First-principles data

Within rev-vdW-DF2, Nb3S2 [I4/mmm] is found to have a unit cell volume of 171.2 Å³ and a number of atoms in the cell of 10.
LiSrCuF6 [P312] was studied in HISS, where its cell volume (9 atoms) equals 118.1 Å³ and its volume per atom equals 13.13 Å³.
Within LDA, AlInTe₃ [R3m, no. 160] is found to have a unit cell volume (hexagonal axes, Z = 3) of 449.3 Å³.
Within LDA, Al₄PSb₃ [Pmm2, no. 25] is found to have a cell volume V of 208.2 Å³ and a number of formula units Z of 1.
Within LDA, MnZnSe₂ [P4̄m2, no. 115] (remark: not the ground state) is found to have a cell volume (4 atoms) of 86.88 Å³.
LiAgIn₂ [Fm3̄m, no. 225] was studied in WC, where its cell volume equals 309.0 Å³ and its number of formula units Z equals 4.
Within PBEsol, Lu₂VPO₈ [I4̄m2, no. 119] is found to have a unit cell volume (Z = 2) of 290.5 Å³.
Within r²SCAN, TiRhAs [Pnma, no. 62] is found to have a volume of the conventional unit cell of 179.3 Å³ and a number of atoms in the cell of 12.
LaAgSb2 [P4/nmm] was studied in r²SCAN, where its unit cell volume (Z = 2) equals 215.0 Å³.
Al₂PAs [P3m1, no. 156] was studied in GFN1-xTB (tight binding), where its conventional cell volume equals 171.9 Å³ and its number of formula units Z equals 2.
CsLiZnO₂ [P3m1, no. 156] was studied in LAK, where its volume of the conventional unit cell equals 76.99 Å³ and its number of formula units Z equals 1.
Hf₅NbFe₄ [P4/mmm, no. 123] was studied in PBEsol, where its unit cell volume equals 157.7 Å³ and its number of formula units Z equals 1.